{"compound": "TiHg7Ag16Si8O32", "space_group": "P1, No. 1", "method": "r2SCAN", "total magnetic moment per formula unit [μB]": 0.00}
{"compound": "NdO2", "space_group": "C2/m", "method": "PBEsol+SOC", "remark": "other calculations of this phase find no net moment", "total magnetic moment per formula unit [μB]": 2.95}
{"compound": "TaSe2Br2", "space_group": "C2/m, No. 12", "method": "HSE06+D3", "total magnetic moment per formula unit [μB]": 0.00}
{"compound": "BeCs3HBr4", "space_group": "C2/m, No. 12", "method": "HSE06+D3", "total magnetic moment per formula unit [μB]": 0.00}
{"compound": "RhCoW", "space_group": "Imm2, No. 44", "method": "HSE06", "remark": "another spin order may be lower", "total magnetic moment per formula unit [μB]": 1.84}
{"compound": "V5Ba5O14", "space_group": "P-3m1, No. 164", "method": "r2SCAN", "total magnetic moment per formula unit [μB]": 1.00}
{"compound": "hexagonal MnPtGa", "space_group": "P63/mmc", "method": "rVV10", "remark": "in its own antiferromagnetic order", "total magnetic moment per formula unit [μB]": 0.00}
{"compound": "zirconium diiodide", "space_group": "P6_3/mmc, No. 194", "method": "r2SCAN+rVV10", "total magnetic moment per formula unit [μB]": 0.00}
{"compound": "Fe13Ni", "space_group": "Amm2", "method": "r2SCAN", "remark": "doubtful: it relaxed to a cell whose proportions differ from the given one's by over 8%; another spin order may be lower", "total magnetic moment per formula unit [μB]": 37.10}
{"compound": "IrFeMg2O6", "space_group": "R3, No. 146", "method": "r2SCAN", "remark": "the magnetic order is undecided", "total magnetic moment per formula unit [μB]": 3.0}
{"compound": "AlIn2Cu3O6", "space_group": "C2/m, No. 12", "method": "r2SCAN", "total magnetic moment per formula unit [μB]": 0.00}
{"compound": "NbSi", "space_group": "Pnma, No. 62", "method": "r2SCAN", "total magnetic moment per formula unit [μB]": 0.00}
{"compound": "InCaGe2Te4", "space_group": "R-3m, No. 166", "method": "r2SCAN", "total magnetic moment per formula unit [μB]": 0.00}
{"compound": "FeRuBi2O6", "space_group": "C2/m, No. 12", "method": "PBEsol", "remark": "another spin order may be lower", "total magnetic moment per formula unit [μB]": 4.56}
{"compound": "In5N4", "space_group": "R3m", "method": "r2SCAN+rVV10", "total magnetic moment per formula unit [μB]": 0.00}
{"compound": "AcPt2Sn", "space_group": "Pmma", "method": "r2SCAN+rVV10", "total magnetic moment per formula unit [μB]": 0.00}